{"compound": "β-copper(I) iodide", "space_group": "P3̄m1, trigonal", "system": "free-standing 2D crystal, layer count 1", "method": "HSE06+BSE", "Eb^exc of the direct-exciton ground state [eV]": 0.862, "spectral position of the lowest-energy bright exciton [eV]": 2.505}
{"compound": "Pd₁₂Sb₃Ti", "space_group": "P4/mmm, tetragonal", "method": "r2SCAN", "3d orbital population per Ti atom (occupied states)": 2.6, "EF-referenced center of mass of the occupied Ti 3d partial DOS [eV]": -2.78, "4d orbital population per Pd atom (occupied states)": 9.3, "EF-referenced center of mass of the occupied Pd 4d partial DOS [eV]": -3.20, "5s orbital population per Sb atom (occupied states)": 1.6, "EF-referenced center of mass of the occupied Sb 5s partial DOS [eV]": -10.14}